| crystal | symmetry | theory | remark | result |
|---|---|---|---|---|
| 1T-PtS₂ | - | vdW-DF-C09 | doubtful: it relaxed to a cell whose proportions differ from the given one's by over 8% | cell volume 51.35 Å³; number of atoms in the cell 3 |
| tetragonal Ba₄As₂S | I-42d, #122 | r2SCAN+rVV10 | - | cell volume (Z = 4) 945.6 Å³ |